DFT results

Compound & Symmetry & Method & Remark & Result \\
\hline
RbSbTe2 & R3m, No. 160 & PBE0 & - & unit cell volume (hexagonal axes) 447.0 Å³; number of atoms in the cell 12 \\
LaTiCu2Ni2 & P-3m1, No. 164 & r²SCAN & - & unit cell volume 99.25 Å³; number of atoms in the cell 6 \\
rock salt SnSe & Fm-3m, No. 225 & PET-OMAD-S (machine-learned potential) & - & unit cell volume (Z = 4) 210.3 Å³ \\
TaNb5C3 & Cm, No. 8 & HISS & - & unit cell volume 246.5 Å³; number of atoms in the cell 18; volume per atom 13.69 Å³ \\
HoAgSiO4 & Pnma & r²SCAN & - & unit cell volume 376.3 Å³; number of atoms in the cell 28 \\
La4Y4BiSb3 & I4mm, No. 107 & r²SCAN & - & unit cell volume (24 atoms) 762.4 Å³; volume per atom 31.77 Å³ \\
CsCuVN2 & P-4m2, No. 115 & PBEsol & - & unit cell volume (Z = 1) 83.34 Å³ \\
chalcopyrite CuGaSe2 & I-42d, No. 122 & SevenNet-l3i5 (machine-learned potential) & - & unit cell volume 361.5 Å³; number of formula units Z 4; volume per atom 22.60 Å³ \\
double perovskite LiLa2NbO6 & - & r²SCAN & - & unit cell volume 258.1 Å³; number of atoms in the cell 20 \\
MnAgAu2S4 & I-42m & PBEsol & - & unit cell volume (16 atoms) 325.2 Å³ \\
Ca2CdO3 & Immm, No. 71 & PBEsol & - & unit cell volume 159.7 Å³; number of atoms in the cell 12 \\
BaPd2Ga & Pmmn, No. 59 & r²SCAN & - & unit cell volume 189.2 Å³; number of atoms in the cell 8 \\
monoclinic CsH2PO4 & P21/m, No. 11 & MACE-MPA-0 (machine-learned potential) & - & unit cell volume (Z = 2) 246.1 Å³ \\
Ag2HfTiO5 & P1, No. 1 & r²SCAN & - & unit cell volume 961.9 Å³; number of atoms in the cell 72; volume per atom 13.36 Å³ \\
K3TaO8 & I-42m, No. 121 & PBEsol & - & unit cell volume (Z = 2) 357.6 Å³; volume per atom 14.90 Å³ \\
AgBS2 & I-42d, No. 122 & PBE & - & unit cell volume 261.8 Å³; number of atoms in the cell 16; volume per atom 16.36 Å³ \\
YInN2 & P4/mmm, No. 123 & PBEsol & - & unit cell volume (Z = 1) 54.25 Å³ \\
Rb2FeCl6 & Fm-3m, No. 225 & r2SCAN+U & - & unit cell volume (36 atoms) 967.0 Å³ \\
BaSc7Sb4S4 & Pmmm, No. 47 & PBEsol & - & unit cell volume 354.7 Å³; number of formula units Z 1; volume per atom 22.17 Å³ \\
Rh3NiGa2 & Cmmm & optPBE-vdW & - & unit cell volume (12 atoms) 163.4 Å³; volume per atom 13.62 Å³ \\
KHS2O7 & P21/c, No. 14 & r²SCAN & - & unit cell volume (44 atoms) 602.8 Å³ \\
Cu2RuO6 & P63/mcm, No. 193 & r²SCAN & - & unit cell volume 178.6 Å³; number of formula units Z 2 \\
Re3Si4Te3 & Im-3m, No. 229 & r2SCAN+rVV10 & - & unit cell volume (40 atoms) 724.8 Å³ \\
CsRh2Sb2 & I4/mmm, No. 139 & r2SCAN+rVV10 & - & unit cell volume 273.7 Å³; number of formula units Z 2 \\
GeH & R-3m & LDA & doubtful: it relaxed to a cell whose proportions differ from the given one's by over 8% & unit cell volume (hexagonal axes) 171.5 Å³; number of formula units Z 6; volume per atom 14.29 Å³ \\
In3AlGa2P3As3 & Cm, No. 8 & GFN1-xTB (tight binding) & - & unit cell volume 578.3 Å³; number of formula units Z 2 \\
ordered PtSn0.75Ge0.25 & P63/mmc, No. 194 & r²SCAN & - & unit cell volume 314.1 Å³; number of atoms in the cell 16 \\
HfPdIn & Cmcm, No. 63 & r²SCAN & - & unit cell volume (12 atoms) 228.0 Å³; volume per atom 19.00 Å³ \\
Y3InGa3AlN8 & Pm, No. 6 & PET-MAD-S 1.6+D3(BJ) (machine-learned potential) & - & unit cell volume (Z = 1) 224.9 Å³ \\
CsSrH3 & Pm-3m, No. 221 & LDA & - & unit cell volume 105.2 Å³; number of formula units Z 1 \\
VPtS4 & P2/m, No. 10 & PBE+D3(BJ) & - & unit cell volume 104.3 Å³; number of formula units Z 1 \\
huanzalaite (MgWO4) & - & HSE06 & - & unit cell volume (12 atoms) 131.2 Å³ \\